| Compound | Symmetry | Theory | Lowest optical phonon frequency at Γ (imaginary shown as negative) [1/cm] |
|---|---|---|---|
| Ga6Se5S | No. 156 | HSE06+D3(BJ) | 19.38 |
| LiTaF6 | No. 225 | DFT-r2SCAN | -32.97 |